Simulation summary

When YNiSi<sub>2</sub> [Cmcm] is calculated with r²SCAN, the unit cell volume is 262.6 Å³ and the number of formula units Z is 4.
We ran GGA-PBEsol on MgZnV<sub>2</sub>F<sub>10</sub> [C2] and found that its unit cell volume is 344.4 Å³ and its number of formula units Z is 2.
When CuAl2-type Ta2Ni [I4/mcm] is calculated with r²SCAN, the unit cell volume is 185.4 Å³ and the number of atoms in the cell is 12.
When ferroelectric orthorhombic zirconium(IV) oxide is calculated with SevenNet-l3i5+D3(BJ) (machine-learned potential), the unit cell volume is 139.3 Å³ and the number of formula units Z is 4.
We ran SCAN on NaCl-type strontium monosulfide and found that its unit cell volume is 219.8 Å³ and its number of atoms in the cell is 8.
We ran r²SCAN on LaTh<sub>2</sub> [P-3m1] and found that its unit cell volume is 200.9 Å³, its number of atoms in the cell is 6 and its volume per atom is 33.48 Å³.
We ran r²SCAN on FeIr2Rh [I4/mmm] and found that its unit cell volume (8 atoms) is 109.3 Å³.
When Ca<sub>5</sub>Pt<sub>2</sub>Bi [I4/mcm] is calculated with r²SCAN, the unit cell volume (Z = 4) is 901.1 Å³.